AlGeTe2 in R-3m
functional: vdW-DF
volume of the unit cell (hexagonal axes): 344.3 Å³
number of atoms in the cell: 12
volume per atom: 28.69 Å³